Simulation summary

- ordered Ge0.125Si0.875 (Cm), -0.8% (010) biaxial strain: DFT-LDA hole mass (harmonic mean over directions) 0.206 m_e
- CdAlCrS4 (P4122): r²SCAN energy above hull 6 meV/atom, cohesive energy 3.93 eV/atom, density 3.90 g/cm³
- CrMnAsO6 (P4_2nm): r2SCAN+U nearest neighbours (As–O) 1.83 Å, nearest neighbours (Mn–O) 1.88 Å, nearest neighbours (Cr–O) 1.94 Å
- ZnCu2GeSe2S2 (Fmm2), hole carriers: r2SCAN + spin-orbit coupling (remark: The undoped crystal's own electrons and holes change the coefficient by 10 μV/K or more up to 10¹⁸ per cm³ at 600 K and up to 10¹⁹ at 900 K, and the second set's often at heavier doping and lower temperature too. Those values, of which some even have their sign reversed, hang on the gap, and on giving electrons and holes the same relaxation time. r2SCAN usually makes a gap too narrow. HSE06 gives these bands a gap of 1.13 eV) Seebeck coefficient at 300 K (doping 1e+18 per cm³) 474 μV/K, Seebeck coefficient at 300 K (doping 1e+19 per cm³) 283 μV/K, Seebeck coefficient at 300 K (doping 1e+20 per cm³) 133 μV/K, Seebeck coefficient at 300 K (doping 1e+21 per cm³) 70 μV/K
- GaAg2BO4 (I-4), gallium-on-silver antisite defect, 2a (0, 0, 0): r2SCAN with HSE06 band edges (remark: further charges may be stable) transition level above valence band (+2/+1) 1.93 eV, transition level below conduction band (+2/+1) 0.14 eV, transition level below conduction band (+1/0) 0.04 eV
- CrGaF6 (R-3): r2SCAN+U shifted to the HSE06 gap refractive index at long wavelengths 1.52, electronic permittivity 2.32, refractive index at 589 nm 1.53, birefringence at long wavelengths 0.004, birefringence at 589 nm 0.004, Abbe number 68
- W3TaS4Se4 (Pmm2), neutral selenium monovacancy (next to 3 W), simulation box of 24 atoms: r2SCAN+D3(BJ) density of states within about 0.4 eV of the Fermi level 0.317 states/eV per atom
- Mg2Pd9In (P4/mmm), Sn substituting for In, 1 in 4: PET-OMat-S (machine-learned potential) substitution energy -0.27 eV
- spinel Ga2ZnO4 (Fd-3m), mobile electrons: HSE06 + spin-orbit coupling highest power factor over relaxation time (300 K) 2.2 ×10¹⁰ W/(m K² s), highest power factor over relaxation time (600 K) 6.0 ×10¹⁰ W/(m K² s), highest power factor over relaxation time (900 K) 11 ×10¹⁰ W/(m K² s)
- Cr2Rh3 (Cmcm): r²SCAN bulk modulus 196 GPa
- Hf4NbSn3 (I4/mcm): r²SCAN volume 21.2 Å³/atom
- SnGaCuS4 (I-4): r²SCAN electrons per atom (filled shells, Cu 3d) 9.7, band centre from the valence band top (filled shells, Cu 3d) -1.30 eV, electrons per atom (filled shells, Ga 4s) 1.0, band centre from the valence band top (filled shells, Ga 4s) -8.25 eV, electrons per atom (filled shells, Ga 4p) 1.7, electrons per atom (filled shells, Sn 5s) 1.2